Calculated properties

Compound  Symmetry  Theory  Average volume per atom [Å3/atom]
Ba1 Bi1 Mg1 Sn1  No. 139  r²SCAN+rVV10  33